Q: What does SG4 give for In3GaP2Sb2 [R3m]?
A: The unit cell volume (hexagonal axes) is 676.4 Å³ and the number of formula units Z is 3.

Q: What does HSE give for beta-Li$_3$O$_4$P?
A: The cell volume (16 atoms) is 154.1 Å³ and the volume per atom is 9.630 Å³.

Q: What does r²SCAN give for orthorhombic Al$_2$O$_6$SiZn [Cmcm, no. 63]?
A: The unit-cell volume is 756.0 Å³ and the number of formula units Z is 8.

Q: What does r²SCAN give for hexagonal Fe$_2$Ti$_3$Zn$_3$ [P$\bar{6}$2m, no. 189]?
A: The unit cell volume is 116.5 Å³ and the number of formula units Z is 1.

Q: What does GGA-PBE give for tetragonal NbO$_2$ [I4$_1$/amd, no. 141]?
A: The conventional cell volume (Z = 4) is 144.2 Å³ and the volume per atom is 12.01 Å³.

Task: estimate the GGA-PBEsol result for InGa2P2As [Imm2].
Answer: cell volume 270.7 Å³ and number of atoms in the cell 12

Task: estimate the r2SCAN+rVV10 result for triclinic B$_3$DyO$_6$ [P1, no. 1].
Answer: cell volume V 109.0 Å³ and number of atoms in the cell 10

Task: estimate the r²SCAN result for Ba3SrH4N4 [Imm2].
Answer: unit cell volume (24 atoms) 418.8 Å³

Q: What does r²SCAN give for trigonal Ag$_2$F$_6$Ti [P$\bar{3}$1m, no. 162]?
A: The volume of the unit cell (Z = 1) is 129.9 Å³ and the volume per atom is 14.43 Å³.

Q: What does GGA-PBE give for Cu5AuSn2 [Amm2]?
A: The volume of the unit cell (Z = 2) is 254.0 Å³.

Task: estimate the GGA-PBEsol result for HgMn3S2Te2 [P3m1].
Answer: unit cell volume (Z = 1) 208.7 Å³

Q: What does r²SCAN give for ullmannite-type PdSbTe?
A: The unit-cell volume is 288.8 Å³, the number of formula units Z is 4 and the volume per atom is 24.07 Å³.